DFT results

Cr1 Cs2 Pu2 S6 [C2/m] was studied in r2SCAN+rVV10, where its Cr magnetic moment equals 2.85 μB and its Pu magnetic moment equals 4.40 μB.
Within r2SCAN, Ga1 Sc3 [P63/mmc] is found to have a Sc magnetic moment of 0.44 μB and a Ga magnetic moment of -0.10 μB.
Cs3K2HgF9 [P-3m1] was studied in r2SCAN, where its Hg magnetic moment equals 0.55 μB.
Y4Mg3Fe2 [P2/m] was studied in r2SCAN, where its Fe magnetic moment equals 2.25 μB.
Within r2SCAN, AmCm4O10 [R-3m] is found to have an Am magnetic moment of 4.40 μB.
Within r2SCAN, ZrCoZn11 [C2/m] is found to have a Zr magnetic moment of 0.06 μB and a Co magnetic moment of 1.25 μB.
Rb2MnF6 [P63mc] was studied in r2SCAN+U, where its Mn magnetic moment equals 2.50 μB.
Ni13 V2 [P-1] was studied in r2SCAN, where its V magnetic moment equals -0.19 μB.
Within r2SCAN+U, Bi1 Ca2 Mn1 O6 [Cmc21] is found to have a Mn magnetic moment of 1.57 μB.
Cu1 F6 Li1 Ni1 [P42nm] was studied in r2SCAN+U, where its Cu magnetic moment equals 1.20 μB and its Ni magnetic moment equals -1.68 μB.
Co1 Ni3 Ti4 [Pmma] was studied in r2SCAN, where its Co magnetic moment equals -1.46 μB.
RbVF4·2H2O [C2/c] was studied in r2SCAN+U, where its V magnetic moment equals 1.52 μB.
F7 Tl2 W1 [Cc] was studied in r2SCAN+U, where its W magnetic moment equals 0.47 μB.
Li4Co3Fe(PO4)4 [Pm] was studied in r2SCAN+U, where its Fe magnetic moment equals 3.45 μB.
Within r2SCAN, Co3 Hf2 Zn1 [R-3m] is found to have a Hf magnetic moment of -0.28 μB and a Co magnetic moment of 1.53 μB.
Ag2 Cr1 F8 Sr1 [P2/m] was studied in r2SCAN+U, where its Ag magnetic moment equals -0.30 μB and its Cr magnetic moment equals 2.35 μB.
Co2 Ga5 Zr1 [I4/mmm] was studied in r2SCAN, where its Co magnetic moment equals 0.50 μB.
Within r2SCAN, Fe1 Ru4 V3 [R-3m] is found to have a Fe magnetic moment of 3.29 μB.
Cu2 Pd9 Pt1 [P4/mmm] was studied in r2SCAN, where its Pt magnetic moment equals 0.27 μB.
EuMgGe [Pnma] was studied in r2SCAN, where its Eu magnetic moment equals 6.84 μB and its Ge magnetic moment equals -0.10 μB.
Within r2SCAN, Co4 Sc3 Ta1 [Pmmm] is found to have a Ta magnetic moment of -0.25 μB.
Li2PbNpCl8 [P-1] was studied in r2SCAN+U, where its Np magnetic moment equals 2.87 μB.
Within r2SCAN, Cr5Rh [P4/mmm] is found to have a Rh magnetic moment of 0.29 μB.
Ir1 Ni3 [Imm2] was studied in r2SCAN, where its Ir magnetic moment equals 0.49 μB.
Hf2CoNi6 [C2/m] was studied in r2SCAN, where its Hf magnetic moment equals -0.08 μB and its Co magnetic moment equals 1.44 μB.
Mn1 Pd6 Pt1 [Fm-3m] was studied in r2SCAN, where its Mn magnetic moment equals 4.29 μB, its Pd magnetic moment equals 0.33 μB and its Pt magnetic moment equals 0.41 μB.
Within r2SCAN, Al3 Rh1 Sc2 [P63/mmc] is found to have a Sc magnetic moment of 0.12 μB and a Rh magnetic moment of -0.05 μB.
Within r2SCAN, Al3 Ni1 Sc2 [P63/mmc] is found to have a Sc magnetic moment of 0.26 μB and a Ni magnetic moment of 0.11 μB.
Within r2SCAN+U+rVV10, I7 S1 V3 [Cm] is found to have a S magnetic moment of -0.13 μB.
Ba2ScIrO6 [Fm-3m] was studied in r2SCAN, where its Ir magnetic moment equals 0.82 μB and its O magnetic moment equals 0.13 μB.
Fe8 Mg1 Sc3 [R3m] was studied in r2SCAN, where its Mg magnetic moment equals -0.19 μB.
Within r2SCAN, Cs2 Ni1 O12 Pu3 [R-3m] is found to have a Ni magnetic moment of 1.52 μB.